- Nb4N5 in I4/m: PBEsol unit cell volume (Z = 2) 198.3 Å³